DFT results

Within r2SCAN, Hf<sub>2</sub>LiAsSe<sub>3</sub> in P-1 is found to have a unit-cell volume (14 atoms) of 327.6 Å³ and a volume per atom of 23.40 Å³. barium iron oxide (Ba<sub>2</sub>Fe<sub>2</sub>O<sub>5</sub>) in C2 was studied in r2SCAN, where its conventional cell volume (Z = 2) equals 290.0 Å³.